DFT results

[r2SCAN + SOC] Cs1 Nb1 O8 P2 (C2/m, no. 12), conduction-band electrons: peak τ-scaled power factor σS²/τ at 300 K = 10 ×10¹⁰ W/(m K² s), peak τ-scaled power factor σS²/τ at 600 K = 22 ×10¹⁰ W/(m K² s), peak τ-scaled power factor σS²/τ at 900 K = 30 ×10¹⁰ W/(m K² s)
[r²SCAN] MgMo5Te8 (F-43m) (remark: doubtful: the gap is so narrow that the bands may be inverted): m_h* (harmonic average over directions) = 1.367 m₀
[HSE] (11-20)-oriented In1 Sc1 Zn1 surface (P63mc, no. 186), 6.7 Å thick film: DOS within ~0.2 eV of E_F = 0.562 states/eV per atom
[r²SCAN] Al2 B2 Co5 Ga1 (P4/mbm, no. 127), Va_Co×, 8j, frac. coords. 0.07 0.22 0.5, μ_Co at the Co-rich limit: formation energy before geometry optimization = 1.60 eV, change in net magnetic moment = 0.9 μ_B